* tetragonal VAl₈ [I4/mmm, no. 139]: DFT (PBEsol) (remark: other calculations of this phase find no net moment) net moment 0.89 μB/formula unit
* tetragonal Fe₂CoSi [I4̄m2, no. 119]: SOGGA11 (remark: another spin order may be lower) net moment 4.92 μB/formula unit
* trigonal Cu₄Ge₂HI₄Br [P3̄m1, no. 164]: HSEsol net moment 0.00 μB/formula unit
* hexagonal Li₂O₂ [P6̄2m, no. 189]: r2SCAN meta-GGA net moment 0.00 μB/formula unit
* triclinic Mn₇O₁₂ [P1̄, no. 2]: r2SCAN meta-GGA net moment 0.00 μB/formula unit
* CsLi2FeF6 [Imm2]: r2SCAN+U net moment 0.00 μB/formula unit
* rhombohedral ZrAl₈C₇ [R3̄m, no. 166]: HSE06 hybrid DFT net moment 0.00 μB/formula unit
* tetragonal Zr₄MnZn₃ [P4/mmm, no. 123]: r2SCAN meta-GGA net moment 1.77 μB/formula unit
* orthorhombic PbYbCuSe₃ [Pnma, no. 62]: r2SCAN meta-GGA net moment 0.00 μB/formula unit
* tetragonal W₂N₃ [P4̄m2, no. 115]: r2SCAN meta-GGA net moment 0.00 μB/formula unit
* Mg2TiIr3 [Cmmm]: r2SCAN meta-GGA net moment 0.00 μB/formula unit
* trigonal LiSnS₂ [P3̄m1, no. 164]: r2SCAN+rVV10 net moment 0.00 μB/formula unit